HSE06 run on germanium ditelluride (1 0 0) surface in I-42d, no. 122, a half-occupied layer of Te termination above Ge, from the bulk band edges finished: VBM depth below vacuum = 4.91 eV
HSE06 run on langasite-type La3Ga5HfO14 (10-10) surface, Ga termination above O, from the bulk band edges finished: VBM depth below vacuum = 8.72 eV